Simulation summary

According to r2SCAN, RaHfN2 (space group No. 33) has a conventional cell volume of 330.9 Å³, a number of atoms in the cell of 16 and a volume per atom of 20.68 Å³.
According to r2SCAN, WRu4Al3 (space group No. 139) has a conventional cell volume (Z = 2) of 218.6 Å³.